| Formula | Space group | Functional | Remark | Result |
|---|---|---|---|---|
| Sc2OSeTe | Cm | MACE-MPA-0 (machine-learned potential) | doubtful: the cells may differ in a second way, such as a distortion that only some of them made, so their differences needn't come from the stated change | cell volume (Z = 6) 613.4 Å³; volume per atom 20.45 Å³ |
| Ca$_6$AuMg | C2/m | PBE | - | volume of the conventional unit cell (16 atoms) 556.3 Å³ |
| HfNI | R$\bar{3}$m | PBE+D3(BJ) | - | volume of the conventional unit cell (hexagonal axes) 364.1 Å³; number of formula units Z 6 |
| B4C3 | R-3m | PET-OMat-S+D3(BJ) (machine-learned potential) | - | volume of the unit cell (hexagonal axes, Z = 3) 131.1 Å³ |
| La2ZnNiO6 | R-3 | r²SCAN | - | unit cell volume (hexagonal axes) 345.0 Å³; number of formula units Z 3 |
| cubic Mg$_2$Si | - | r²SCAN | - | unit cell volume 254.6 Å³; number of formula units Z 4 |
| Ta3MoW4 | P4/mmm | r²SCAN | - | cell volume (8 atoms) 132.2 Å³ |
| Tl$_3$Ce$_2$VSe$_6$ | C2/m | r²SCAN+rVV10 | - | volume of the unit cell 675.4 Å³; number of formula units Z 2 |
| Mg$_3$PdAl$_3$Ge$_2$ | P$\bar{6}$2m | PET-OMat-S (machine-learned potential) | - | cell volume (9 atoms) 162.4 Å³ |
| HfNiCuIn | F$\bar{4}$3m | MS1 | - | unit cell volume (Z = 4) 245.0 Å³ |
| fcc Fe | - | PBE | not the ground state | cell volume 42.16 Å³; number of atoms in the cell 4 |
| MgZnO$_2$ | Pmc2$_1$ | PBEsol | - | volume of the conventional unit cell 94.85 Å³; number of atoms in the cell 8 |
| PtNi$_4$ | I4/m | r²SCAN | - | cell volume V 116.2 Å³; number of atoms in the cell 10 |
| BaEr$_2$MnO$_5$ | Immm | PBEsol | - | volume of the unit cell 242.8 Å³; number of atoms in the cell 18; volume per atom 13.49 Å³ |
| ZrCu$_6$Al$_6$ | Immm | r²SCAN | - | conventional cell volume (Z = 2) 359.3 Å³ |
| C18H10Cl2N2O4 | P21/c | BEEF-vdW | - | volume of the conventional unit cell 820.9 Å³; number of formula units Z 2 |
| Mg$_2$SnSe$_4$ | I$\bar{4}$2m | HSE06 | - | cell volume 409.1 Å³; number of atoms in the cell 14 |
| MgCu2 | Fd-3m | PBE+D3 | - | cell volume V 331.6 Å³; number of atoms in the cell 24 |
| Ba$_2$UNiO$_6$ | Fm$\bar{3}$m | r²SCAN | - | cell volume V (Z = 4) 577.9 Å³ |
| Mg$_2$Hg$_2$S$_2$SeTe | Cm | PBEsol+D3(BJ) | - | volume of the conventional unit cell 424.1 Å³; number of formula units Z 2; volume per atom 26.51 Å³ |
| YV$_3$B$_4$O$_{12}$ | R32 | PBE+U | - | unit cell volume (hexagonal axes) 623.4 Å³; number of formula units Z 3; volume per atom 10.39 Å³ |
| Mg$_2$Co$_2$H | P4/mmm | r²SCAN | - | volume of the conventional unit cell (Z = 1) 60.45 Å³; volume per atom 12.09 Å³ |
| RuIn$_3$ | P4$_2$/mnm | PET-OMAD-S+D3(BJ) (machine-learned potential) | - | unit cell volume 341.0 Å³; number of atoms in the cell 16; volume per atom 21.31 Å³ |
| In$_5$B$_2$N$_7$ | R3m | GFN1-xTB (tight binding) | - | volume of the unit cell (hexagonal axes, Z = 3) 586.1 Å³ |